Computed values

1. GdYZn₂As₂O₂ (P4mm): r2SCAN cell volume (8 atoms) 139.0 Å³
2. Re₂S₂TeSe (Imm2): r2SCAN volume of the unit cell 488.1 Å³, number of atoms in the cell 24, volume per atom 20.34 Å³